DFT results

| compound | space group | lab value | theory | result |
|---|---|---|---|---|
| SnCuNaSe2 | P3m1, No. 156 | - | HSE06 | calculated min. direct gap 1.10 eV; crystallographic density Dx 5.05 g/cm3; formation energy with respect to competing phases 37 meV/atom |
| NaTiO5P | P21/c, No. 14 | - | HSE06 | calculated min. direct gap 4.92 eV |
| beta-HfNBr | R-3m, No. 166 | - | HSE06 | calculated min. direct gap 3.48 eV |
| BiAgNa2Br6 | R3, No. 146 | - | HSE06 | calculated min. direct gap 3.77 eV |
| Hg6Cs2S7 | P42nm, No. 102 | band gap = 1.64 eV (direct) | r2SCAN+rVV10 | calculated min. direct gap 0.97 eV |
| ScMn3RbTe5 | P21, No. 4 | - | r2SCAN+rVV10 | calculated min. direct gap 1.39 eV |
| CuLi3O3 | P42/mnm, No. 136 | - | HSE06 | calculated min. direct gap 2.71 eV |
| NaMgN | P-421m | - | HSE06 | calculated min. direct gap 1.81 eV |
| rosiaite-type SrSb2O6 | - | - | HSE06 | calculated min. direct gap 5.14 eV; crystallographic density Dx 5.43 g/cm3 |
| SrKSb | Pnma, No. 62 | - | r2SCANh | calculated min. direct gap 2.33 eV; crystallographic density Dx 3.44 g/cm3; formation energy with respect to competing phases -45 meV/atom |
| BiAg3K3Sb | R3m, No. 160 | - | HSE06 | calculated min. direct gap 1.65 eV |
| Sr(BrO3)2·H2O | C2/c, No. 15 | - | HSE06 | calculated min. direct gap 6.00 eV |
| Ba2SrMoO6 | R3 | - | HSE06 | calculated min. direct gap 4.03 eV |
| Sr4NiCo2O9 | Cm | - | r2SCAN | calculated min. direct gap 0.59 eV |
| BaAg2Se2 | P-3m1 | - | HSE06 | calculated min. direct gap 1.61 eV |
| ScBi3O3F6 | R-3, No. 148 | - | r2SCAN | calculated min. direct gap 4.00 eV |